First-principles data

We ran DFT-r2SCAN on Sr$_{2}$Zn$_{3}$Ga$_{4}$Sn [P-4m2] and found that its formation energy per atom is -0.40 eV atom⁻¹.
When Ca$_{2}$PdO$_{4}$ [Pbam] is calculated with DFT-r2SCAN, the formation energy per atom is -2.14 eV atom⁻¹.
We ran r²SCAN+rVV10 on Ni$_{5}$SnAs$_{2}$ [Immm] and found that its formation energy per atom is -0.24 eV atom⁻¹.
We ran WC on K$_{3}$AuSeS [R3c] (remark: doubtful: it includes the strain energy of another functional's geometry) and found that its formation energy per atom is -0.95 eV atom⁻¹.